| Formula | Symmetry | Functional | Magnitude of the conduction-band spin splitting [meV] |
|---|---|---|---|
| WMo2Te6 | P-6m2 | r2SCAN + SOC | 46 |